Calculated properties

Calculations on rhombohedral WSrBa₂O₆ (#148) with r2SCAN with HSE06 band edges (remark: only lower bounds) yield a p-type pinning level above the valence band edge of 1.87 eV and a depth of the n-type pinning level below E_C of -0.13 eV.

With r2SCAN with HSE06 band edges, we obtain for SrCuScSe2S (Cmcm) a p-type pinning level above the valence band edge of -0.58 eV and a depth of the n-type pinning level below E_C of 0.46 eV.

With r2SCAN with HSE06 band edges, we obtain for monoclinic HgCu₂GeSeS₃ (#8) a p-type pinning level above the valence band edge of 0.16 eV and a depth of the n-type pinning level below E_C of 0.15 eV.

With r2SCAN with HSE06 band edges, we obtain for wurtzite GaN a p-type pinning level above the valence band edge of 0.14 eV and a depth of the n-type pinning level below E_C of -1.20 eV.

With r2SCAN with HSE06 band edges, we obtain for pyrite-type GeN2 (Pa-3) a p-type pinning level above the valence band edge of -0.66 eV and a depth of the n-type pinning level below E_C of 1.06 eV.

Calculations on PbTi3O7 (P21/m) with r2SCAN with HSE06 band edges yield a p-type pinning level above the valence band edge of 0.85 eV and a depth of the n-type pinning level below E_C of 0.48 eV.

With r2SCAN+rVV10 with HSE06 band edges, we obtain for tetragonal ordered Mg₀.₂₅Cd₀.₂₅Zn₀.₅Se (#121) a p-type pinning level above the valence band edge of -0.10 eV and a depth of the n-type pinning level below E_C of -0.21 eV.

With r2SCAN with HSE06 band edges, we obtain for tetragonal ordered BeSe₀.₅S₀.₅ (#122) a p-type pinning level above the valence band edge of -0.42 eV and a depth of the n-type pinning level below E_C of 0.26 eV.

Calculations on rhombohedral VCu₃Te₃S (#160) with r2SCAN with HSE06 band edges yield a p-type pinning level above the valence band edge of -0.21 eV and a depth of the n-type pinning level below E_C of -0.08 eV.

Calculations on orthorhombic ordered Cd₀.₅Zn₀.₅O (#33) with r2SCAN with HSE06 band edges yield a p-type pinning level above the valence band edge of 0.21 eV and a depth of the n-type pinning level below E_C of -2.05 eV.

With r2SCAN+rVV10 with HSE06 band edges, we obtain for monoclinic Cd₂MgTe₃ (#9) a p-type pinning level above the valence band edge of 0.05 eV and a depth of the n-type pinning level below E_C of -0.02 eV.

Calculations on orthorhombic WO₂Cl₂ (#26) with r2SCAN+rVV10 with HSE06 band edges yield a p-type pinning level above the valence band edge of 0.99 eV and a depth of the n-type pinning level below E_C of -0.62 eV.

Calculations on rhombohedral GaInZn₃O₆ (#160) with r2SCAN with HSE06 band edges yield a p-type pinning level above the valence band edge of 1.72 eV and a depth of the n-type pinning level below E_C of -0.27 eV.